DFT results

We ran r2SCAN+D3(BJ) on CrVO4-type GaPO4 [Cmcm] and found that its enthalpy of formation is -2.32 eV atom⁻¹. When GaPO4 (trigonal, P3121) is measured, the formation enthalpy is -1413 kJ/mol.